L12 ThRh3 by B3LYP → magnetic moment 0.00 μB per formula unit
LaAlGeTe in P-3m1, No. 164 by r2SCAN+rVV10 → magnetic moment 0.00 μB per formula unit